Computed values

Sr4GaSn3 (space group Pmm2) by r²SCAN → bare Drude plasma energy 2.09 eV, lowest unscreened intraband plasma energy over electric-field directions 0.61 eV, lowest plasmon energy 11.04 eV, solar energy absorption of an opaque layer 58 %, visible light transmission (VLT) through a 10 nm film 27 %, width of the hyperbolic region 0.43 eV
orthorhombic Sc$_3$RuRh$_2$Ge$_3$ (space group Amm2) by r²SCAN → bare Drude plasma energy 4.38 eV, lowest unscreened intraband plasma energy over electric-field directions 1.49 eV, lowest plasmon energy 17.71 eV, solar energy absorption of an opaque layer 44 %, visible light transmission (VLT) through a 10 nm film 28 %, width of the hyperbolic region 0.73 eV